First-principles data

formula, space group, functional, result, measured
Cu(NH3)2Cl2, Cmcm, r2SCAN+U+rVV10, E_hull 35 meV/atom; mass density 2.43 g cm⁻³, Cu(NH3)2Cl2 (phase not stated): density = 2.32 g/cm³ (298 K)
trigonal C₈H₂I₃NO₄Pb, P3₁, r2SCAN+rVV10, E_hull 302 meV/atom; cohesive energy 5.07 eV/atom; mass density 4.17 g cm⁻³; formation energy with SOC -0.312 eV/atom, -